DFT results

RbCrGeO4 (space group P63)
functional: PBE+U
volume of the unit cell: 254.7 Å³
number of atoms in the cell: 14
volume per atom: 18.19 Å³

orthorhombic La3ScH4I8 (space group Imm2, No. 44)
functional: rVV10
volume of the unit cell (Z = 2): 918.7 Å³

monoclinic MgCoS2 (space group P21/c, No. 14)
functional: r2SCAN+rVV10
volume of the unit cell: 329.0 Å³
number of atoms in the cell: 16

rhombohedral H4SnNBr3 (space group R3, No. 146)
functional: LAK
volume of the unit cell (hexagonal axes): 631.8 Å³
number of formula units Z: 3

Pb2TiSnO6 (space group Pmm2)
functional: PBE
volume of the unit cell: 135.5 Å³
number of atoms in the cell: 10
volume per atom: 13.55 Å³

delafossite CuFeO2 (space group R-3m)
functional: r2SCAN+U
volume of the unit cell (hexagonal axes, 12 atoms): 137.0 Å³

tetragonal Bi2PoO4Cl2 (space group I4/mmm, No. 139)
functional: r2SCAN+rVV10
volume of the unit cell (18 atoms): 303.1 Å³
volume per atom: 16.84 Å³

Ti2AlN (space group P63/mmc)
functional: optB86b-vdW
volume of the unit cell: 104.3 Å³
number of formula units Z: 2